At the PBEsol level, YO in Fm-3m shows an ω_log of 19.1 meV, a λ_L (clean limit) of 35 nm, an intrinsic coherence length ξ_0 of 44 nm, a Fermi-surface variation of the superconducting energy gap Δ of 57 % and a λ_ep⟨(ħω)²⟩ of 691 meV².
At the r2SCAN level, Sc₃Zr₄Tc₁₆Zn in P3m1 (spin-orbit: if heavy) shows an ω_log of 15.0 meV, a clean-limit London penetration depth (r2SCAN, with any spin-orbit correction) of 95 nm, an intrinsic coherence length ξ_0 (r²SCAN, SOC-corrected where applicable) of 7 nm, a relative spread of the superconducting gap over the Fermi surface (r2SCAN, with any SOC correction) of 25 % and a λ⟨ω²⟩ (r2SCAN, with any SOC correction) of 419 meV².
At the r2SCAN level, ordered Ga₀.₂₅Al₀.₇₅ in P6₃/mmc (spin-orbit: if heavy) shows an ω_log of 18.1 meV, a clean-limit London penetration depth (r2SCAN, with any spin-orbit correction) of 23 nm, an intrinsic coherence length ξ_0 (r²SCAN, SOC-corrected where applicable) of 697 nm, a relative spread of the superconducting gap over the Fermi surface (r2SCAN, with any SOC correction) of 39 % and a λ⟨ω²⟩ (r2SCAN, with any SOC correction) of 310 meV².
According to PBEsol, Lu3SeS2 in P-3m1 has an ω_log of 10.4 meV, a λ_L (clean limit) of 47 nm, an intrinsic coherence length ξ_0 of 163 nm, a Fermi-surface variation of the superconducting energy gap Δ of 46 % and a λ_ep⟨(ħω)²⟩ of 175 meV².
According to PBEsol, Nb₂B₂C in R-3m has an ω_log of 30.6 meV, a λ_L (clean limit) of 42 nm, an intrinsic coherence length ξ_0 of 49 nm, a Fermi-surface variation of the superconducting energy gap Δ of 36 % and a λ_ep⟨(ħω)²⟩ of 1350 meV².